AsCaO3 in Cmcm, no. 63
functional: DFT-r2SCAN
energy above hull: 120 meV/atom
cohesive energy: 4.88 eV/atom
states at Fermi level: 0.06 per eV per atom
unenhanced Sommerfeld coefficient: 0.70 mJ/(mol K²)
density: 4.08 g/cm³

amorphous Al78P22 oxide
functional: r2SCAN+rVV10
remark: a learned potential made the glass
vibrational entropy at 300 K: 1.62 k_B per atom
zero-point energy: 96.7 meV/atom

Au10CaLa in Pmmm, no. 47
functional: DFT-r2SCAN
energy above hull: 39 meV/atom
cohesive energy: 3.82 eV/atom
states at Fermi level: 0.43 per eV per atom
unenhanced Sommerfeld coefficient: 12.1 mJ/(mol K²)
density: 14.26 g/cm³
formation energy with spin-orbit coupling: -0.480 eV/atom

VCrGa in C2/m
functional: DFT-r2SCAN
energy above hull: 98 meV/atom
cohesive energy: 3.78 eV/atom
states at Fermi level: 0.38 per eV per atom
unenhanced Sommerfeld coefficient: 2.67 mJ/(mol K²)
density: 7.13 g/cm³

Ba2GaSb2 in C2/m, no. 12
functional: r2SCAN+rVV10
energy above hull: 100 meV/atom
cohesive energy: 3.57 eV/atom
states at Fermi level: 0.62 per eV per atom
unenhanced Sommerfeld coefficient: 7.30 mJ/(mol K²)
density: 5.61 g/cm³
formation energy with spin-orbit coupling: -0.960 eV/atom

Mg2TiAl in P4/mmm
functional: PBEsol+DMFT
electronic heat capacity coefficient γ: 7.232 mJ/(mol K²)

Ca3Fe2Ge7 in Cmmm
functional: DFT-r2SCAN
energy above hull: 144 meV/atom
cohesive energy: 3.85 eV/atom
states at Fermi level: 0.51 per eV per atom
unenhanced Sommerfeld coefficient: 14.4 mJ/(mol K²)
density: 5.29 g/cm³

SrSi6 in Cmcm
functional: DFT-r2SCAN
isochoric heat capacity (50 K): 29.4 J/(mol K)
isochoric heat capacity (100 K): 74.9 J/(mol K)
isochoric heat capacity (200 K): 130.2 J/(mol K)
isochoric heat capacity (298 K): 151.2 J/(mol K)
isochoric heat capacity (600 K): 168.0 J/(mol K)
isochoric heat capacity (1000 K): 172.2 J/(mol K)

ZrV2S4Se2 in P-3m1, -0.75% biaxial strain in the (0001) plane
functional: PBEsol+DMFT
electronic heat capacity coefficient γ: 48.348 mJ/(mol K²)

AgPt in P-6m2, no. 187
functional: DFT-r2SCAN
energy above hull: 11 meV/atom
cohesive energy: 4.35 eV/atom
states at Fermi level: 0.39 per eV per atom
unenhanced Sommerfeld coefficient: 1.84 mJ/(mol K²)
density: 15.66 g/cm³
formation energy with spin-orbit coupling: -0.056 eV/atom

Cu3ErFeO12Ti3 in R-3, no. 148, element: Er
functional: harmonic phonons (r2SCAN+U, with PBEsol+U's Born charges)
ratio of the lowest phonon gap's upper edge to its lower (1 if there is no gap) by r2SCAN+U: 1.1
zero-point energy by r2SCAN+U: 66.3 meV per atom
vibrational entropy at 298 K by r2SCAN+U: 380 J/(mol K)
harmonic heat capacity at 298 K by r2SCAN+U: 382 J/(mol K)
mean frequency of Er's vibrations by r2SCAN+U: 76 cm⁻¹
mean force constant of Er by r2SCAN+U: 109 N/m

BaClF15Pd7 in R3, no. 146
functional: harmonic phonons (r2SCAN, with PBEsol+U's Born charges)
ratio of the lowest phonon gap's upper edge to its lower (1 if there is no gap) by r2SCAN: 1.06
zero-point energy by r2SCAN: 41.5 meV per atom
vibrational entropy at 298 K by r2SCAN: 679 J/(mol K)
harmonic heat capacity at 298 K by r2SCAN: 535 J/(mol K)

CNNbZr in Pmma, no. 51
functional: PBEsol+DMFT
electronic heat capacity coefficient γ: 1.916 mJ/(mol K²)

NiRh4 in C2/m, no. 12
functional: PBEsol+DMFT
electronic heat capacity coefficient γ: 24.795 mJ/(mol K²)

LaMoFe11 in Imm2
functional: DFT-r2SCAN
energy above hull: 111 meV/atom
cohesive energy: 4.57 eV/atom
states at Fermi level: 0.65 per eV per atom
unenhanced Sommerfeld coefficient: 20.0 mJ/(mol K²)
density: 7.82 g/cm³

MoO4Pt in P21212, no. 18
functional: PBEsol+DMFT
electronic heat capacity coefficient γ: 19.500 mJ/(mol K²)

La5P8Y3 in R-3m, no. 166
functional: r2SCAN+rVV10
energy above hull: 21 meV/atom
cohesive energy: 5.73 eV/atom
states at Fermi level: 0.04 per eV per atom
unenhanced Sommerfeld coefficient: 1.6 mJ/(mol K²)
density: 4.86 g/cm³

IrLa4Pd in P21/m, no. 11
functional: DFT-r2SCAN
energy above hull: 35 meV/atom
cohesive energy: 5.10 eV/atom
states at Fermi level: 1.03 per eV per atom
unenhanced Sommerfeld coefficient: 14.58 mJ/(mol K²)
density: 7.92 g/cm³
formation energy with spin-orbit coupling: -0.598 eV/atom

Bi2MgSr2 in Cmc21, no. 36
functional: r2SCAN+rVV10
isochoric heat capacity (50 K): 66.0 J/(mol K)
isochoric heat capacity (100 K): 100.0 J/(mol K)
isochoric heat capacity (200 K): 117.0 J/(mol K)
isochoric heat capacity (298 K): 121.0 J/(mol K)
isochoric heat capacity (600 K): 124.0 J/(mol K)
isochoric heat capacity (1000 K): 124.5 J/(mol K)

Cs2CuBr4 in Pnma
functional: r2SCAN+rVV10
isochoric heat capacity (50 K): 114.1 J/(mol K)
isochoric heat capacity (100 K): 149.1 J/(mol K)
isochoric heat capacity (200 K): 166.6 J/(mol K)
isochoric heat capacity (298 K): 170.8 J/(mol K)
isochoric heat capacity (600 K): 173.6 J/(mol K)
isochoric heat capacity (1000 K): 174.3 J/(mol K)

Ni2Rh3Cu in C2/c
functional: DFT-r2SCAN
energy above hull: 60 meV/atom
cohesive energy: 4.86 eV/atom
states at Fermi level: 1.15 per eV per atom
unenhanced Sommerfeld coefficient: 16.26 mJ/(mol K²)
density: 10.78 g/cm³

amorphous Al64Si29Mg7 oxide
functional: r2SCAN+rVV10
remark: a learned potential made the glass
vibrational entropy at 300 K: 1.64 k_B per atom
zero-point energy: 94.5 meV/atom

Pd2Pt9Ti in P4/mmm, no. 123
functional: DFT-r2SCAN
energy above hull: 17 meV/atom
cohesive energy: 5.69 eV/atom
states at Fermi level: 1.13 per eV per atom
unenhanced Sommerfeld coefficient: 32.0 mJ/(mol K²)
density: 18.45 g/cm³
formation energy with spin-orbit coupling: -0.348 eV/atom

HfSn2GeO8 in Cmmm
functional: DFT-PBEsol
lowest optical phonon at the zone centre (negative if imaginary): 89.17 cm⁻¹
mean electronic relative permittivity: 4.600
mean linear thermal expansion coefficient at 300 K: 3.338 10⁻⁶/K
mean Grüneisen parameter at 300 K: 0.753
heat capacity at constant pressure at 300 K: 225.5 J/(mol K)
entropy at 298.15 K: 218.3 J/(mol K)